Computed values

When a-GeO2–PbO (78 mol% GeO2, 22 mol% PbO) is calculated with r²SCAN+rVV10 (remark: a learned potential made the glass), the Cahill-Pohl lower limit to the thermal conductivity at 300 K is 0.57 W m⁻¹ K⁻¹, the Cahill–Pohl κ_min in the high-temperature limit is 0.60 W m⁻¹ K⁻¹, the vL is 3.19 km s⁻¹ and the shear-wave velocity VS is 1.76 km s⁻¹. When CrK3Pu2S6 (space group C2/m) is calculated with r2SCAN meta-GGA, the E_hull is 55 meV/atom, the atomization energy per atom is 4.22 eV/atom, the density is 4.68 g/cm3 and the energy of formation including the spin-orbit interaction is -1.683 eV/atom. When BaTiO3(100) (P4mm) on MoSe2(0001) (P63/mmc) is calculated with r²SCAN+rVV10, the interfacial work of separation is 0.518 J/m2 and the shortest interfacial contact distance is 3.01 Å. We ran r²SCAN+rVV10 on AsHf4Te5 (space group C2/m) and found that its cell volume per atom is 26.6 A^3/atom. We ran r2SCAN meta-GGA on AsO7Y3 (space group Cmcm) and found that its hole eff. mass (a direction) is 0.84 m_0, its mh* (∥ c) is 2.5 m_0 and its hole eff. mass (b direction) is 3.0 m_0. We ran r²SCAN and HSE06 on Gd3Lu5O12 (space group P1) (remark: signs depend on the cell's orientation) and found that its piezoelectric constant e31 is 0.02 C/m², its piezoelectric constant e32 is 0.01 C/m², its piezoelectric constant e33 is 0.04 C/m², its piezoelectric constant e34 is 0.04 C/m², its piezoelectric constant e35 is 0.02 C/m² and its piezoelectric constant e36 is 0.01 C/m². We ran r2SCAN meta-GGA on FeRhTi2 (space group P4/mmm) and found that its volume-specific absorption cross-section σ_abs/V of a small sphere in H₂O (400–700 nm) is 11 μm²/μm³ and its volume-specific absorption cross-section σ_abs/V of a small sphere in H₂O (700–1350 nm) is 4.7 μm²/μm³. When AlBiCl6 (space group R-3) is calculated with r2SCAN meta-GGA, the median photon energy of the optical transitions is 6.840 eV. We ran r²SCAN+rVV10 on CrK2P2S7 (space group C2/m) and found that its mean atoms-in-molecules (AIM) charge on K is 0.85 e, its mean atoms-in-molecules (AIM) charge on Cr is 1.42 e, its mean atoms-in-molecules (AIM) charge on P is 1.53 e and its mean atoms-in-molecules (AIM) charge on S is -0.88 e. When Ca3Al2Si2 (space group Immm) is calculated with r2SCAN meta-GGA, the square root of the a-axis mean-square displacement of Ca at 298 K is 0.101 Å, the b-axis RMS displacement of Ca at 298 K is 0.101 Å, the √⟨u_c²⟩ of Ca at 298 K is 0.104 Å, the square root of the a-axis mean-square displacement of Al at 298 K is 0.086 Å, the b-axis RMS displacement of Al at 298 K is 0.118 Å and the √⟨u_c²⟩ of Al at 298 K is 0.082 Å. We ran r²SCAN+rVV10 on CsSe2U (space group P63/mmc) and found that its cell volume per atom is 33.5 A^3/atom. When YAgSeS (space group Cmm2) is calculated with r2SCAN meta-GGA, the rms atomic displacement of silver per Cartesian direction at 298 K is 0.155 Å, the rms atomic displacement of yttrium per Cartesian direction at 298 K is 0.095 Å, the rms atomic displacement of selenium per Cartesian direction at 298 K is 0.101 Å and the rms atomic displacement of sulfur per Cartesian direction at 298 K is 0.100 Å. We ran r²SCAN+rVV10 on C14H13AgBF4N5 (space group P-1) and found that its N 2p orbital occupancy per atom is 3.4, its band center ε_2p − E_VBM of occupied N states is -4.23 eV, its H 1s orbital occupancy per atom is 0.7, its band center ε_1s − E_VBM of occupied H states is -6.08 eV, its F 2p orbital occupancy per atom is 5.6 and its band center ε_2p − E_VBM of occupied F states is -4.24 eV. When K6Li2MnW6O24·12H2O (space group R-3m) is calculated with r²SCAN+U+rVV10, the shear modulus G is 9 GPa and the modulus of elasticity in tension is 26 GPa. When La2O2Te (space group I4/mmm) (on the r2SCAN structure) is calculated with G0W0 from PBE, the calculated electronic band gap is 3.13 eV. We ran DFT (PBEsol) on LaO8V2Y (space group I-4) (-3% biaxial strain in (100), no Poisson relaxation) and found that its lowest optical-branch frequency at the BZ center (negative for an imaginary mode) is 104.0 cm⁻¹, its mean high-frequency relative permittivity is 5.218 and its mean long-wavelength refractive index is 2.284. We ran r2SCAN meta-GGA on W on a ZnS(110) substrate and found that its interface energy is 1.85 J/m2. We ran r2SCAN meta-GGA on a neutral Cu interstitial in Si4CGe3 (space group C2) (64-atom cell, from the pure elements) (remark: doubtful) and found that its E_form is 1.77 eV. When AuBr5Cs2 (space group I4mm) is calculated with r²SCAN + SOC, the spin splitting of the valence band is 8 meV, the spin-splitting parameter α of the valence band is 0.09 eV Å and the spin splitting of the conduction band is 13 meV. When Sr3NF3 (space group Pm-3m) is calculated with DFT (PBEsol) (remark: doubtful), the mean high-frequency relative permittivity is 3.701 and the mean long-wavelength refractive index is 1.924. We ran HSE06 hybrid DFT on Co3Fe5 (space group Pmm2) and found that its cell volume per atom is 12.4 A^3/atom. When MgF2(100) (P42/mnm) on Mo(110) (Im-3m) is calculated with r²SCAN+rVV10 (remark: an idealized interface; this method failed its lab check), the inverse interface capacitance with both electronic and lattice screening is -2.0 m²/F and the static EOT adder with relaxed ions is -0.7 Å. We ran r²SCAN + SOC on C3Eu4I3LiN6 (space group P63/mmc) and found that its spin contribution to the magnetization is 0.97 T. We ran r2SCAN meta-GGA on H-neodymium orthoborate and found that its B–O nearest-neighbor distance is 1.35 Å and its Nd–O nearest-neighbor distance is 2.33 Å.